* NaI2 (space group C2/c, no. 15): r2SCAN+rVV10 energy above the convex hull 78 meV atom⁻¹, cohesive energy (E_coh) 2.25 eV atom⁻¹, N(EF) 0.16 per eV per atom, bare electronic specific heat coefficient γ 1.11 mJ/(mol K²), D_calc 4.17 g/cm3, E_form (SOC) -0.895 eV atom⁻¹